DFT results

Calculations on Ti6Zn2CN in Fm-3m with r²SCAN yield an absorption of a small sphere in water (400 to 700 nm) of 14 μm²/μm³ and an absorption of a small sphere in water (700 to 1350 nm) of 3.6 μm²/μm³.

With r²SCAN + SOC, we obtain for trigonal ordered Hf0.5Ti0.5Cl3 in P-31c a magnetic anisotropy constant of 0.020 MJ/m³ and a magnetic anisotropy energy of 0.025 meV per magnetic atom.

Calculations on monoclinic CsCaPSe4 in P2_1/m with r²SCAN+rVV10 yield a mean electron mass of 0.67 m_e.

Calculations on tetragonal Ba4Zn3AgGe4 in I-42m with optB88-vdW (remark: without LO-TO splitting) yield a top optical phonon of 166 cm-1.

Calculations on Pb3Zr2TiO9 in Cm with r²SCAN shifted to the HSE06 gap yield a refractive index at 589 nm (at 39° from c) of 2.38, a refractive index at 589 nm (along b) of 2.42 and a refractive index at 589 nm (at 40° from a) of 2.43.

Calculations on CaVO2 in R-3m with r²SCAN yield a mean spins with what they induce (V) of 2.79 μB.

Calculations on cubic Cu3N (copper nitride) in Pm-3m with r²SCAN yield an energy above hull of 242 meV/atom, a cohesive energy of 3.88 eV/atom and a density of 6.26 g/cm³. In the lab, it shows a density of 5.84 g/cm³ (D0_9).

With r²SCAN, we obtain for cubic NaCu3Ti4O12 in Im-3 an energy of formation of -2.37 eV/atom.

With r²SCAN, we obtain for orthorhombic ScZr2Cu3 in Cmmm a plasma frequency of 3.61 eV, a rms Fermi velocity of 3.48 ×10⁵ m/s, a resistivity times mean free path of 14.6 ×10⁻¹⁶ Ω m², a lowest plasma frequency of 3.25 eV, a highest plasma frequency of 3.82 eV and a resistivity times mean free path along best axis of 12.9 ×10⁻¹⁶ Ω m².

With r²SCAN + SOC, we obtain for electron transport in orthorhombic TiRuSi in Pnma (remark: The undoped crystal's own electrons and holes change the coefficient by 10 μV/K or more up to 10²¹ per cm³ at 300 K, up to 10²¹ at 600 K and up to 10²¹ at 900 K, and the second set's often at heavier doping and lower temperature too. Those values hang on the overlap, and on giving electrons and holes the same relaxation time. HSE06 gives these bands no gap) a highest power factor over relaxation time (300 K) of 6.0 ×10¹⁰ W/(m K² s), a highest power factor over relaxation time (600 K) of 15 ×10¹⁰ W/(m K² s) and a highest power factor over relaxation time (900 K) of 12 ×10¹⁰ W/(m K² s).

Calculations on orthorhombic Nb3Pd in Cmmm with r²SCAN yield a unscreened plasma energy of free electrons of 6.01 eV, a least unscreened plasma energy over polarisations of 4.65 eV, a lowest plasmon of 11.98 eV, a plasmonic quality −ε1/ε2 at 633 nm of 0.45, a sunlight absorbed by an opaque piece of 32 % and a daylight through a 10 nm film of 18 %.

With r²SCAN, we obtain for orthorhombic Y5RuPd2 in Pbam a field gradient Vzz (Ru) of -11.5 ×10²¹ V/m², a field gradient's asymmetry (Ru) of 0.02, a quadrupole coupling size (Ru) of 128 MHz, a highest NQR line (Ru) of 38.5 MHz, a field gradient Vzz (Pd) of -2.86 ×10²¹ V/m² and a field gradient's asymmetry (Pd) of 0.33.

With r²SCAN, we obtain for rhombohedral Mg2Al3TiS8 in R-3m (at 300 K) a median free path (heat carriers) of 58 nm, a median speed (heat carriers) of 3.7 km/s and a median lifetime (heat carriers) of 12 ps.

Calculations on hexagonal Ti5ZnSn3 in P6_3/mcm with r²SCAN yield a volume of 18.0 Å³/atom.

Calculations on trigonal Mn2PdO6 in P-31m with r²SCAN+U+rVV10 yield a Neel temperature of 54 K, a mean field temperature of 78 K, a Curie Weiss temperature of -42 K, a magnon bandwidth of 15 meV, a fastest magnon speed of 5.7 km/s and a slowest magnon speed of 1.2 km/s.

Calculations on cubic CaCu3Co4O12 in Im-3 with r²SCAN+U yield a shear modulus of 119 GPa, a Young's modulus of 301 GPa, a Poisson ratio of 0.27, a density of 6.14 g/cm³, a hydrostatic bulk modulus of 214 GPa and a universal anisotropy index of 0.01.